formula & space group & functional & result \\
\hline
YSeBr & Pmmn & r2SCAN+rVV10 & electrons per atom (filled shells, Y 4d) 1.7; electrons per atom (filled shells, Se 4p) 4.7; band centre from the valence band top (filled shells, Se 4p) -1.48 eV; electrons per atom (filled shells, Br 4p) 5.4; band centre from the valence band top (filled shells, Br 4p) -2.19 eV \\
CsCoPuCl6 & C2 & r2SCAN+U & electrons per atom (filled shells, Cs 5p) 6.0; band centre from the valence band top (filled shells, Cs 5p) -7.53 eV; electrons per atom (filled shells, Co 3d) 7.2; band centre from the valence band top (filled shells, Co 3d) -3.97 eV; electrons per atom (filled shells, Pu 6d) 1.7; electrons per atom (filled shells, Pu 5f) 5.2 \\
C4H6N2O3 & P212121 & r2SCAN+rVV10 & electrons per atom (filled shells, C 2p) 2.6; band centre from the valence band top (filled shells, C 2p) -4.98 eV; electrons per atom (filled shells, H 1s) 0.7; band centre from the valence band top (filled shells, H 1s) -5.77 eV; electrons per atom (filled shells, O 2p) 4.6; band centre from the valence band top (filled shells, O 2p) -3.72 eV \\
Sc3Pt4 & R-3 & r2SCAN meta-GGA & electrons per atom (filled shells, Sc 3d) 1.8; band centre from the Fermi level (filled shells, Sc 3d) -3.05 eV; electrons per atom (filled shells, Pt 5d) 9.1; band centre from the Fermi level (filled shells, Pt 5d) -3.56 eV \\
PbNp2O8 & C2/m & r2SCAN meta-GGA & electrons per atom (filled shells, Pb 6s) 1.8; band centre from the valence band top (filled shells, Pb 6s) -5.17 eV; electrons per atom (filled shells, Pb 6p) 0.7; band centre from the valence band top (filled shells, Pb 6p) -3.38 eV; electrons per atom (filled shells, Np 6d) 1.6; band centre from the valence band top (filled shells, Np 6d) -3.79 eV \\
Mn7F16 & R-3 & r2SCAN+U & electrons per atom (filled shells, Mn 3d) 5.0; band centre from the valence band top (filled shells, Mn 3d) -2.24 eV; electrons per atom (filled shells, F 2p) 5.7; band centre from the valence band top (filled shells, F 2p) -4.32 eV \\
K2SrCeO4 & P2/m & r2SCAN meta-GGA & electrons per atom (filled shells, K 3p) 6.0; band centre from the valence band top (filled shells, K 3p) -12.42 eV; electrons per atom (filled shells, Ce 5d) 1.5; band centre from the valence band top (filled shells, Ce 5d) -1.74 eV; electrons per atom (filled shells, Ce 4f) 0.9; band centre from the valence band top (filled shells, Ce 4f) -0.64 eV \\
argyrodite Cu7PS6 & P2_13 & r2SCAN meta-GGA & electrons per atom (filled shells, Cu 3d) 9.8; band centre from the valence band top (filled shells, Cu 3d) -1.94 eV; electrons per atom (filled shells, P 3p) 2.9; electrons per atom (filled shells, S 3p) 4.7; band centre from the valence band top (filled shells, S 3p) -4.46 eV \\
ZrV2Ru5B2 & P4/mbm & r2SCAN meta-GGA & electrons per atom (filled shells, Zr 4d) 3.1; band centre from the Fermi level (filled shells, Zr 4d) -2.87 eV; electrons per atom (filled shells, V 3d) 3.7; band centre from the Fermi level (filled shells, V 3d) -1.81 eV; electrons per atom (filled shells, Ru 4d) 7.3; band centre from the Fermi level (filled shells, Ru 4d) -2.88 eV \\
Ti3NiAl2N & Fd-3m & r2SCAN meta-GGA & electrons per atom (filled shells, N 2p) 4.1; band centre from the Fermi level (filled shells, N 2p) -5.05 eV \\
NaAlSiO4 & P2_13 & r2SCAN meta-GGA & electrons per atom (filled shells, Al 3p) 0.7; band centre from the valence band top (filled shells, Al 3p) -3.28 eV; electrons per atom (filled shells, Si 3p) 0.9; band centre from the valence band top (filled shells, Si 3p) -3.77 eV; electrons per atom (filled shells, O 2p) 5.2; band centre from the valence band top (filled shells, O 2p) -2.15 eV \\
ScNiPdIn & F-43m & r2SCAN meta-GGA & electrons per atom (filled shells, Sc 3d) 1.8; band centre from the Fermi level (filled shells, Sc 3d) -2.39 eV; electrons per atom (filled shells, Ni 3d) 8.9; band centre from the Fermi level (filled shells, Ni 3d) -1.65 eV; electrons per atom (filled shells, Pd 4d) 9.3; band centre from the Fermi level (filled shells, Pd 4d) -3.59 eV \\
CsLaTiS4 & P2_1/m & r2SCAN+rVV10 & electrons per atom (filled shells, S 3p) 4.7; band centre from the valence band top (filled shells, S 3p) -1.50 eV \\
Ti2MoAl & Fm-3m & r2SCAN meta-GGA & electrons per atom (filled shells, Ti 3d) 2.8; band centre from the Fermi level (filled shells, Ti 3d) -1.55 eV; electrons per atom (filled shells, Mo 4d) 5.5; band centre from the Fermi level (filled shells, Mo 4d) -1.71 eV; electrons per atom (filled shells, Al 3p) 2.6; band centre from the Fermi level (filled shells, Al 3p) -2.45 eV \\
GeOSe & P2_1/c & r2SCAN+rVV10 & electrons per atom (filled shells, Se 4p) 4.3; band centre from the valence band top (filled shells, Se 4p) -1.83 eV \\
Sc12Co5Ga & Immm & r2SCAN meta-GGA & electrons per atom (filled shells, Ga 4p) 3.0; band centre from the Fermi level (filled shells, Ga 4p) -1.69 eV \\